Simulation summary

When SnTc(PO4)2 (C2/m) is calculated with r2SCAN meta-GGA, the mh* normal to the bc plane is 3.0 mₑ, the hole effective mass along [010] is 5.2 mₑ and the hole effective mass along c is 23 mₑ.

When K(110) on a Ta-terminated TaN(0001) (tungsten carbide type) substrate is calculated with r2SCAN+rVV10, the separation work is 1.33 J/m², the work of adhesion (limited to the metal's work of cohesion) is 0.26 J/m², the contact angle is 0 degrees and the equilibrium interface separation deq is 3.22 Å.

When Ti3CN2 (P-3m1) is calculated with r2SCAN meta-GGA, the ΔHf is -1.65 eV per atom.

When Te_{Se} in Ba₂GeTe₂Se₂ (P2₁/m, No. 11) is calculated with r2SCAN+rVV10 with HSE06 band edges, the (0/+1) defect level above the top of the valence band is 0.02 eV and the donor ionization energy (0/+1) is 1.54 eV.

When Vac_{P} in chalcopyrite MgSnP₂ (in the growth that favours it most) is calculated with r2SCAN with HSE06 band edges, the defect formation energy at mid-gap is 1.90 eV.

When Mn2Co4GeP (I41/amd) is calculated with r2SCAN meta-GGA, the elastic shear modulus is 101 GPa and the Young's modulus of elasticity is 264 GPa.

When CuZrSnS₄ (Imma, No. 74) is calculated with r2SCAN meta-GGA, the ⟨q_Bader⟩(Cu) is 0.62 e, the ⟨q_Bader⟩(Zr) is 2.12 e, the ⟨q_Bader⟩(Sn) is 1.41 e and the ⟨q_Bader⟩(S) is -1.04 e.

We ran HISS+SOC on RbSrCO₃F (P-6m2, No. 187) and found that its computed bandgap energy is 6.88 eV.